DFT results

When BaAc3Cu2N4 (Amm2) (compare: mixture) is calculated with RPBE, the RPBE equilibrium volume is 20.43 Å³/atom and the RPBE formation energy is -0.601 eV/atom.